[r2SCAN meta-GGA] cubic Hf3Ag4S8 (P4_332, cubic): calculated VBM–CBM gap = 1.58 eV
[GGA-PBEsol] Sn2GeSi (P-4m2), +1.2% biaxial strain in the (001) plane: bulk modulus B_0 = 54 GPa